First-principles data

Sr2PbO4-type Mn₂GeO₄; PBEsol+DMFT at 600 K, paramagnetic; largest DMFT instantaneous on-site magnetic moment (z component): 4.86 Bohr magnetons; largest dynamically screened local magnetic moment along a single axis in the paramagnetic phase (DMFT): 4.8 Bohr magnetons; paramagnetic DFT+DMFT gap: 3.1 eV